Formula & Symmetry & Functional & Result \\
\hline
Cs$_2$Co(SO$_4$)$_2$·6H$_2$O Tutton's salt & - & r2SCAN+U & cell volume V (62 atoms) 726.0 Å³ \\
intermetallic Ni$_6$InAl & P4/mmm & DFT-PBEsol & conventional cell volume 93.59 Å³; number of formula units Z 1; volume per atom 11.70 Å³ \\